Calculated properties

DFT (PBEsol) gives cubic ReNiSn in F-43m (remark: another spin order may be lower) a magnetic moment per formula unit of 2.27 μB.
DFT (PBEsol) gives orthorhombic IrCrO4 in Cmmm (remark: not the ground state) a net magnetic moment per f.u. of 0.00 Bohr magnetons.
DFT (PBEsol) predicts that cubic Ba2FeCoO6 in Fm-3m (remark: another spin order may be lower) has a net magnetic moment of 6.27 μB per formula unit.
DFT (r2SCAN) predicts that tetragonal LiCo3Rh4 in P4/mmm has a net magnetic moment of 10.89 μB per formula unit.
DFT (r2SCAN) predicts that trigonal NaAgCrF6 in P321 (remark: another spin order may be lower) has a total spin moment of 2.00 μB/formula unit.
r²SCAN+rVV10 gives monoclinic LiLu2CuSe4 in P2/m a total magnetic moment of 0.00 μB/formula unit.
DFT (r2SCAN) predicts that cubic ZrCo4Cu in F-43m has a magnetic moment of 5.67 μB/formula unit.
r²SCAN+rVV10 gives trigonal CdZnSn2Sb4 in P3m1 a magnetic moment per formula unit of 0.00 μB.
DFT (r2SCAN) predicts that orthorhombic LaTiO2N in I2_12_12_1 has a magnetic moment per formula unit of 0.00 μB.
PBEsol+U gives monoclinic Na2US3 in C2/m a magnetic moment of 2.00 μB per formula unit.
r²SCAN+rVV10 gives tetragonal Na2BaTa2O7 in I4/mmm a magnetic moment of 0.00 μB/formula unit.
DFT (r2SCAN) gives hexagonal Mg6HgZn3 in P6_3mc a total magnetic moment of 0.00 μB/formula unit.
DFT (PBEsol) gives VNbO4 in P-421m (remark: other calculations of this phase find no net moment) a magnetic moment of 2.00 μB/formula unit.
DFT (r2SCAN) gives Li16Nb2ON8 in R-3 a magnetic moment of 0.00 μB/formula unit.
r²SCAN+rVV10 gives rhombohedral Cs2HfGe2O6 in R-3m a net moment of 0.00 μB/formula unit.
DFT (r2SCAN) predicts that orthorhombic Ca2La2O5 in Cmcm has a total spin moment of 0.00 μB per formula unit.
r²SCAN+rVV10 gives Rb3Sc2PuSe6 in C2/m a magnetic moment of 5.00 μB per formula unit.
hybrid DFT (HSE06) predicts that Cs2AgYF6 in Fm-3m has a net magnetic moment of 0.00 μB per formula unit.
DFT (LDA) gives tetragonal BaMgBi2 in I4/mmm a magnetic moment of 0.00 μB/formula unit.
LAK predicts that Co2FeAl in Fm-3m has a total spin moment per formula unit of 5.04 μB.
r²SCAN+rVV10 gives La2SnO in Cmcm a total spin moment of 0.00 μB per formula unit.
HSE06+D3 predicts that rhombohedral TlYSe2 in R-3m has a magnetic moment of 0.00 μB per formula unit.
DFT (r2SCAN) predicts that EuTiO3Cl in C2/m (remark: the magnetic order is undecided) has a net magnetic moment of 6.0 μB/formula unit.
DFT (PBEsol) predicts that hexagonal Sc4AgC2I in P-6m2 has a magnetic moment of 0.00 μB per formula unit.